DFT results

At the r²SCAN level, Cu2SiS3 (space group Fdd2) shows a conventional cell volume (Z = 16) of 1674 Å³.

According to r2SCAN+rVV10, PtTiS₂Te₂ (space group No. 156) has a unit-cell volume (6 atoms) of 140.5 Å³.

At the LDA level, PbS (space group P4/nmm) shows a unit cell volume (4 atoms) of 96.78 Å³.

At the BEEF-vdW level, VNO₂F₆ (space group No. 12) shows a unit cell volume (Z = 2) of 280.0 Å³.